DFT results

- Fe3TeO8 [P2]: r²SCAN+U effective density of states at the valence band edge at 300 K 8.8e+19 per cm³, separation of the two highest valence bands in the VBM spin channel 0.21 eV, absolute energy difference between the majority- and minority-spin VBMs 0.24 eV
- CrAmO3 [Pnma]: r²SCAN+U effective density of states at the valence band edge at 300 K 1.1e+20 per cm³, separation of the two highest valence bands in the VBM spin channel 0.07 eV, absolute energy difference between the majority- and minority-spin VBMs 1.13 eV
- C26H26Cd2N4O10 [P-1]: r²SCAN+rVV10 effective density of states at the valence band edge at 300 K 1.9e+21 per cm³, VB1–VB2 splitting 0.00 eV
- Fr2RbCmCl6 [Fm-3m]: r²SCAN+rVV10 effective density of states at the valence band edge at 300 K 4.1e+20 per cm³, separation of the two highest valence bands in the VBM spin channel 0.00 eV, absolute energy difference between the majority- and minority-spin VBMs 0.69 eV